Simulation summary

palladium(II) selenide (PdSe) (space group P4$_2$/mmc) | r²SCAN | wavelength (dip in reflectance) 460 nm | reflectance (dip in reflectance) 41 %